{"formula": "Co₂GeNi", "sg": "Cmcm", "xc": "r2SCAN", "magnetic moment per formula unit [μB]": 0.00}
{"formula": "NiO₆Ta₂", "sg": "C2/m", "xc": "HSE06", "remark": "another spin order may be lower", "magnetic moment per formula unit [μB]": 2.00}
{"formula": "Mn₅S₄Se", "sg": "Cm", "xc": "PBEsol", "remark": "another spin order may be lower", "magnetic moment per formula unit [μB]": 23.55}
{"formula": "Fe₄IrNi", "sg": "P2₁/m", "xc": "r2SCAN", "magnetic moment per formula unit [μB]": 12.92}
{"formula": "FeOsY", "sg": "P4₁22", "xc": "r2SCAN", "magnetic moment per formula unit [μB]": 2.49}
{"formula": "CuHfPt", "sg": "Cmcm", "xc": "r2SCAN", "magnetic moment per formula unit [μB]": 0.00}
{"formula": "Co₂Pt₇", "sg": "P3̄1m", "xc": "LDA (VWN)", "magnetic moment per formula unit [μB]": 5.74}
{"formula": "F₄FeLi₂", "sg": "C2/m", "xc": "r²SCAN+U", "remark": "the magnetic order is undecided", "magnetic moment per formula unit [μB]": 4.00}